DFT (r2SCAN) predicts that A-site-ordered perovskite BaLaCo2O6 has a minimum Co–O interatomic distance of 1.88 Å, a minimum La–O interatomic distance of 2.63 Å and a minimum Ba–O interatomic distance of 2.77 Å.
DFT (r2SCAN) predicts that Sr2LuPaO6 [P21/c] has a minimum Pa–O interatomic distance of 2.18 Å, a minimum Lu–O interatomic distance of 2.22 Å and a minimum Sr–O interatomic distance of 2.50 Å.
DFT (r2SCAN) gives Cs2CaP4O12 [I-4] a minimum P–O interatomic distance of 1.48 Å, a minimum Ca–O interatomic distance of 2.50 Å and a minimum Cs–O interatomic distance of 2.94 Å.
r²SCAN+rVV10 gives K2LiTaSe4 [Fddd] a minimum Ta–Se interatomic distance of 2.39 Å, a minimum Li–Se interatomic distance of 2.56 Å and a minimum K–Se interatomic distance of 3.46 Å.
DFT (r2SCAN) predicts that YTiAl4 [F-43m] has a dNN(Al–Al) of 2.67 Å, a minimum Ti–Al interatomic distance of 3.14 Å and a minimum Y–Al interatomic distance of 3.15 Å.
DFT (r2SCAN) gives AgPuO(PO4) [C2/c] a minimum P–O interatomic distance of 1.54 Å, a minimum Pu–O interatomic distance of 2.13 Å and a minimum Ag–O interatomic distance of 2.18 Å.
DFT (r2SCAN) predicts that TiTaNi14 [P4/mmm] has a dNN(Ni–Ni) of 2.46 Å, a minimum Ta–Ni interatomic distance of 2.51 Å and a minimum Ti–Ni interatomic distance of 2.51 Å.
r²SCAN+rVV10 gives BaSrPtAl [R3m] a minimum Pt–Al interatomic distance of 2.52 Å, a minimum Sr–Al interatomic distance of 3.30 Å and a minimum Ba–Pt interatomic distance of 3.43 Å.
DFT (r2SCAN) gives SnIrO4 [Cmmm] a minimum Ir–O interatomic distance of 1.99 Å and a minimum Sn–O interatomic distance of 2.05 Å.
DFT (r2SCAN) predicts that Ti3WZn2 [P4/mmm] has a minimum Ti–W interatomic distance of 2.70 Å and a minimum Ti–Zn interatomic distance of 2.74 Å.
DFT (r2SCAN) predicts that Zr5Ga2Sb2 [Cmce] has a dNN(Ga–Ga) of 2.65 Å, a minimum Zr–Ga interatomic distance of 2.80 Å and a minimum Zr–Sb interatomic distance of 2.95 Å.
DFT (r2SCAN) gives antiperovskite manganese copper nitride a minimum Mn–N interatomic distance of 1.97 Å and a minimum Mn–Cu interatomic distance of 2.78 Å.
DFT (r2SCAN) gives europium(III) phosphate [P21/c] a minimum P–O interatomic distance of 1.53 Å and a minimum Eu–O interatomic distance of 2.41 Å.
r²SCAN+rVV10 gives FrAuNpSe3 [Cmcm] a minimum Au–Se interatomic distance of 2.56 Å, a minimum Np–Se interatomic distance of 2.85 Å and a minimum Fr–Se interatomic distance of 3.67 Å.
r²SCAN+rVV10 gives ordered Cs0.5Li0.5Cl [C2/c] a minimum Li–Cl interatomic distance of 2.30 Å and a minimum Cs–Cl interatomic distance of 3.46 Å.
DFT (r2SCAN) predicts that TiPd2Au2 [P21/m] has a minimum Ti–Au interatomic distance of 2.73 Å and a minimum Pd–Au interatomic distance of 2.76 Å.